r2SCAN predicts that Y₂CoTi₂N₅ [C2/m] has a formation energy from the elements of -1.33 eV atom⁻¹.